Compound; Space group; Theory; Result
TaCuGa2; P4/mmm; DFT (r2SCAN); "11 component of the elastic stiffness tensor in Voigt notation 260 GPa; 12 component of the elastic stiffness tensor in Voigt notation 107 GPa; 13 component of the elastic stiffness tensor in Voigt notation 108 GPa; 33 component of the elastic stiffness tensor in Voigt notation 274 GPa; 44 component of the elastic stiffness tensor in Voigt notation 85.2 GPa; 66 component of the elastic stiffness tensor in Voigt notation 102 GPa"
CaLa2RuO6; P21/c; DFT (r2SCAN); "11 component of the elastic stiffness tensor in Voigt notation 229 GPa; 12 component of the elastic stiffness tensor in Voigt notation 143 GPa; 13 component of the elastic stiffness tensor in Voigt notation 101 GPa; 22 component of the elastic stiffness tensor in Voigt notation 189 GPa; 23 component of the elastic stiffness tensor in Voigt notation 114 GPa; 33 component of the elastic stiffness tensor in Voigt notation 208 GPa"
Sc2SiO7C; P-1, triclinic; DFT (r2SCAN); "45 component of the elastic stiffness tensor in Voigt notation 8.2 GPa; 46 component of the elastic stiffness tensor in Voigt notation 12.6 GPa; 56 component of the elastic stiffness tensor in Voigt notation -0.6 GPa"
Sc5HfPd6; Immm; DFT (r2SCAN); "44 component of the elastic stiffness tensor in Voigt notation 43.6 GPa; 55 component of the elastic stiffness tensor in Voigt notation 29.7 GPa; 66 component of the elastic stiffness tensor in Voigt notation 42.2 GPa"
InAg5; C2/m, monoclinic; DFT (r2SCAN); 46 component of the elastic stiffness tensor in Voigt notation -14.1 GPa
ordered MgSnAs0.5P1.5; C2, monoclinic; r2SCAN+rVV10 and r2SCAN; "11 component of the elastic stiffness tensor in Voigt notation 99.3 GPa; 12 component of the elastic stiffness tensor in Voigt notation 50.4 GPa; 13 component of the elastic stiffness tensor in Voigt notation 36.5 GPa; 22 component of the elastic stiffness tensor in Voigt notation 84.4 GPa; 23 component of the elastic stiffness tensor in Voigt notation 49.5 GPa; 33 component of the elastic stiffness tensor in Voigt notation 101 GPa"
IrCr2B2; Pnnm, orthorhombic; DFT (r2SCAN); "44 component of the elastic stiffness tensor in Voigt notation 168 GPa; 55 component of the elastic stiffness tensor in Voigt notation 164 GPa; 66 component of the elastic stiffness tensor in Voigt notation 164 GPa"
Hf; Cmcm, orthorhombic; DFT (r2SCAN); "11 component of the elastic stiffness tensor in Voigt notation 240 GPa; 12 component of the elastic stiffness tensor in Voigt notation 44.3 GPa; 13 component of the elastic stiffness tensor in Voigt notation 55.5 GPa; 22 component of the elastic stiffness tensor in Voigt notation 185 GPa; 23 component of the elastic stiffness tensor in Voigt notation 93.3 GPa; 33 component of the elastic stiffness tensor in Voigt notation 165 GPa"